First-principles data

formula & symmetry & system & method & remark & result \\
\hline
USm2O6 & Immm & - & r2SCAN meta-GGA & - & formation energy -3.7 eV/atom \\
In5Bi3S12 & C2/m & substitutional Sn impurity at the Bi site, crystallographic site 4i, (x, y, z) = (0.45, 0, 0.29) & r²SCAN with HSE06 band edges & - & E(+1/−1) - E_VBM 0.85 eV; E_CBM - E(+1/−1) 1.24 eV \\
BiAc2HO & I-4m2 & - & r2SCAN meta-GGA & - & Ac 6d orbital occupancy per atom 1.6; actinium 6d band centre (filled states only, Fermi level at zero) -3.29 eV; Ac 5f orbital occupancy per atom 0.4; actinium 5f band centre (filled states only, Fermi level at zero) -3.06 eV; Bi 6s orbital occupancy per atom 1.6; bismuth 6s band centre (filled states only, Fermi level at zero) -10.07 eV \\
Pt2Au & Fd-3m & - & SCAN+rVV10 & - & formation energy 0.2 eV/atom \\
AgTi4(PO4)6 & P-1 & - & r2SCAN meta-GGA & - & Ag local moment 0.44 Bohr magnetons \\
NbMnN & P4/nmm & double counting: fixed, bands: r2scan, kelvin: 600 & r²SCAN+DMFT at 600 K with a fixed double counting & - & proportion of states on the magnetic ions at the poorer edge of the DMFT band gap, defined as 0 if the gap is absent or set by a broad band 0.00 % \\
Rh12ZrHfSc2 & I4/mmm & - & v2-sregTM & - & near-Fermi-level density of states (DOS, window half-width ≈ 0.4 eV) 0.906 states/eV per atom \\
V2HfO6 & C2/m & temperature: 300 K & r²SCAN+U & - & κ_lat 7.1 W/m·K; isotopically pure lattice thermal conductivity 7.1 W/m·K; κ_L at 100 nm grain size 4.7 W/m·K; lattice thermal diffusivity 3.2 mm²/s; isochoric heat capacity per unit volume 2.24 MJ/(m³ K); C_v-weighted anharmonic phonon linewidth as % of frequency 2.3 \\
NiCu2F6 & C2/m & - & r²SCAN+U & - & pressure coefficient of the band gap dE_g/dP -28.9 meV/GPa; calculated slope of E_g versus the natural logarithm of volume 2.61 eV; calculated dE_g^dir/d ln V 2.73 eV; logarithmic derivative of the magnetic moment with respect to volume 0.10; bulk modulus B 90.3 GPa \\
osmium heptafluoride & P-1 & - & r²SCAN+rVV10 & - & calculated E_g 0.1 eV \\
Mg6Ba2Si2Ge & Amm2 & - & r²SCAN-L & - & calculated E_g 0.0 eV \\
MgCsSb & P4/nmm & - & r²SCAN+rVV10 & - & E above hull 0.0 meV atom⁻¹; E_coh 2.55 eV/atom; theoretical density 4.33 g/cm^3; DFT+SOC formation energy -0.758 eV/atom \\
Fm-3m NaF(100) on Fm-3m LiF(100) & - & - & r²SCAN+rVV10 & - & work of separation 0.269 J m⁻²; shortest nearest-neighbor distance across the interface 2.03 Å; interfacial dipole energy -0.381 eV \\
manganese selenate & Cmcm & -2.25% equibiaxial strain in (001) & DFT-LDA & - & net spin moment 0.8 μB per atom \\
sulvanite Cu3VS4 & P-43m & - & r2SCAN meta-GGA & signs depend on the cell's orientation & electronic contribution to the Pockels coefficient r41 0.32 pm/V \\
TiAs2S6 & R3 & +1.5% biaxial strain parallel to (0001), zero out-of-plane strain & r²SCANh+SOC & - & calculated minimum direct band gap 2.269 eV \\